DFT results

Within r2SCAN+rVV10, Co6NiTa2Ti2 (space group P3m1) is found to have a conventional cell volume (11 atoms) of 138.5 Å³.
Within PET-OMAD-S+D3(BJ) (machine-learned potential), ZnSb2Te (space group R3m) is found to have a unit cell volume (hexagonal axes) of 345.2 Å³ and a number of formula units Z of 3.
Within PET-OMat-S (machine-learned potential), Ni2AlGa (space group P4/mmm) is found to have a volume of the unit cell of 48.62 Å³, a number of formula units Z of 1 and a volume per atom of 12.16 Å³.
L12 TiPd3 (space group Pm-3m) was studied in DFT (r2SCAN), where its unit cell volume equals 59.00 Å³ and its number of formula units Z equals 1.